First-principles data

Formula; Space group; Functional; Result
cubic SrCaRuH6 (strontium calcium ruthenium hydride); F-43m, #216; rMS-RPBEl; volume of the conventional unit cell (36 atoms) 421.4 Å³
orthorhombic TlF3 (thallium fluoride); Pnma, #62; r²SCAN+rVV10; unit-cell volume (16 atoms) 195.4 Å³
NiCu5; P4/mmm; PBE; "volume of the unit cell 70.69 Å³; number of formula units Z 1; volume per atom 11.78 Å³"
TaNbRh2In; Cmcm; optPBE-vdW; "conventional cell volume 347.9 Å³; number of atoms in the cell 20"
cubic LiIrZn2 intermetallic; Fm-3m, #225; r2SCAN; "conventional cell volume 213.6 Å³; number of formula units Z 4"
Hf4PtCu; P2/m; PBEsol; unit cell volume (6 atoms) 110.8 Å³
rhombohedral Sc4Te2Se; R-3m, #166; r2SCAN; "conventional cell volume (hexagonal axes) 514.1 Å³; number of formula units Z 3"
GaBiO4; Cmmm; TPSS; unit cell volume (12 atoms) 145.8 Å³
trigonal BaUHfS6 (barium uranium hafnium sulfide); P-31c, #163; r²SCAN+rVV10; "unit cell volume 502.4 Å³; number of atoms in the cell 18; volume per atom 27.91 Å³"
tetragonal Eu3O4Br; P4/mmm, #123; r2SCAN; "volume of the unit cell 143.4 Å³; number of formula units Z 1; volume per atom 17.93 Å³"
orthorhombic MgSnAsP; I212121, #24; r2SCAN; cell volume V (Z = 4) 419.8 Å³
hexagonal BaPb3O4 (barium lead oxide); P-62c, #190; WC; unit cell volume (Z = 2) 325.9 Å³